DFT results

Crystal	Space group	Theory	Result	experimental value
triclinic C6H8BaO10S2	P-1	r²SCAN+rVV10 shifted to the HSE06 gap	index of refraction at 26° to the a-axis for a wavelength of 589 nm 1.59; refractive index at 589 nm for light polarized at 43° to b 1.81; refractive index at 589 nm at 31° to the c axis 1.86	-
Sr3CoN3	P63/m	r²SCAN shifted to the HSE06 gap	ordinary-ray index of refraction at a wavelength of 589 nm 3.02; c-axis refractive index at 589 nm 2.51	-
Na2Li2TcO4	C2/m	r²SCAN shifted to the HSE06 gap	index of refraction at 23° to the a-axis for a wavelength of 589 nm 1.83; refractive index at 589 nm for light polarized at 3° to b 2.01; refractive index at 589 nm at 61° to the c axis 2.02	-
monoclinic Ag2 F2 O1	C2/m	r²SCAN shifted to the HSE06 gap	n (E ∥ b, λ = 589 nm) 1.96; refractive index at 589 nm at 42° to the c axis 2.31; index of refraction at 24° to the a-axis for a wavelength of 589 nm 4.26	-
Ba2GaAsO	P21/m	r²SCAN+rVV10 shifted to the HSE06 gap	n(589 nm, E ⊥ ab) 2.57; n (E ∥ b, λ = 589 nm) 3.60; real part of the refractive index for E ∥ a at 589 nm 3.12	-
FrK2I3	P-3m1	r²SCAN+rVV10 shifted to the HSE06 gap	ordinary-ray index of refraction at a wavelength of 589 nm 1.77; c-axis refractive index at 589 nm 1.78	-
rhombohedral Bi1 Se3 Y1	R3m	r²SCAN shifted to the HSE06 gap+SOC	ordinary-ray index of refraction at a wavelength of 589 nm 3.76; c-axis refractive index at 589 nm 3.72	-
trigonal F6 Mg1 Pb1 Zn1	P-31c	r²SCAN shifted to the HSE06 gap+SOC	ordinary-ray index of refraction at a wavelength of 589 nm 1.60; c-axis refractive index at 589 nm 1.61	-
MoO3-II	-	r²SCAN+rVV10 shifted to the HSE06 gap	refractive index at 589 nm at 51° to the c axis 2.30; n (E ∥ b, λ = 589 nm) 2.36; index of refraction at 37° to the a-axis for a wavelength of 589 nm 2.57	MoO3 (Pnma): refractive index 2.3
rhombohedral Ba2 Mn1 O6 Ti1	R-3m	r²SCAN+U shifted to the HSE06 gap	ordinary-ray index of refraction at a wavelength of 589 nm 2.36; c-axis refractive index at 589 nm 2.46	-
rhombohedral Au1 Na3 S2	R-3c	r²SCAN shifted to the HSE06 gap	ordinary-ray index of refraction at a wavelength of 589 nm 2.00; c-axis refractive index at 589 nm 2.43	-
trigonal Ag2 In1 O4 Sc1	P-3m1	r²SCAN shifted to the HSE06 gap	ordinary-ray index of refraction at a wavelength of 589 nm 2.29; c-axis refractive index at 589 nm 2.18	-
monoclinic C7H8ClNO2	P21/c	r²SCAN+rVV10 shifted to the HSE06 gap	n (E ∥ b, λ = 589 nm) 1.69; index of refraction at 26° to the a-axis for a wavelength of 589 nm 1.77; refractive index at 589 nm at 18° to the c axis 1.93	-
C3H5NO	P21/c	r²SCAN+rVV10 shifted to the HSE06 gap	index of refraction at 18° to the a-axis for a wavelength of 589 nm 1.52; n (E ∥ b, λ = 589 nm) 1.71; refractive index at 589 nm at 14° to the c axis 1.73	-
rhombohedral Cd1 F6 Pt1	R-3	r²SCAN shifted to the HSE06 gap	ordinary-ray index of refraction at a wavelength of 589 nm 1.70; c-axis refractive index at 589 nm 1.72	-
rhombohedral Ba3 Bi1 O6 Rb1	R-3c	r²SCAN shifted to the HSE06 gap	ordinary-ray index of refraction at a wavelength of 589 nm 2.05; c-axis refractive index at 589 nm 2.02	-
monoclinic Ag1 Al1 P2 Se6	C2	r²SCAN+rVV10 shifted to the HSE06 gap	n(589 nm, E ⊥ ab) 2.56; n (E ∥ b, λ = 589 nm) 3.37; real part of the refractive index for E ∥ a at 589 nm 3.37	-
monoclinic O3 V2	P21/c	r²SCAN+U shifted to the HSE06 gap	refractive index at 589 nm at 30° to the c axis 2.52; n (E ∥ b, λ = 589 nm) 2.64; index of refraction at 12° to the a-axis for a wavelength of 589 nm 2.96	-
FrPt2S3	R-3m	r²SCAN+rVV10 shifted to the HSE06 gap	ordinary-ray index of refraction at a wavelength of 589 nm 3.34; c-axis refractive index at 589 nm 2.56	-
tetragonal Cu4 La4 O4 S1 Se3	P4mm	r²SCAN shifted to the HSE06 gap	ordinary-ray index of refraction at a wavelength of 589 nm 2.74; c-axis refractive index at 589 nm 2.59	-
orthorhombic Br1 Lu3 O4	Cmcm	r²SCAN shifted to the HSE06 gap	real part of the refractive index for E ∥ a at 589 nm 2.00; n (E ∥ b, λ = 589 nm) 1.98; c-axis refractive index at 589 nm 1.99	-
KNaCuBr4	P-1	r²SCAN+rVV10 shifted to the HSE06 gap	refractive index at 589 nm at 25° to the c axis 1.75; refractive index at 589 nm for light polarized at 42° to b 1.89; refractive index at 589 nm nearly normal to the bc plane 2.97	-
rhombohedral Cl6 Lu1 Rb3	R-3	r²SCAN+rVV10 shifted to the HSE06 gap	ordinary-ray index of refraction at a wavelength of 589 nm 1.63; c-axis refractive index at 589 nm 1.62	-
C7H8O2S	P21/c	r²SCAN+rVV10 shifted to the HSE06 gap	refractive index at 589 nm at 20° to the c axis 1.69; n (E ∥ b, λ = 589 nm) 1.76; index of refraction at 41° to the a-axis for a wavelength of 589 nm 1.87	-